Simulation summary

Formula & Space group & Theory & Hole effective mass mh* at 3° from [100] [m0] & Effective mass of holes in the b direction [m0] & Hole effective mass at 3° from the c* axis [m0] \\
\hline
Y2O3 & P21/m & r2SCAN & 3.0 & 3.9 & 46 \\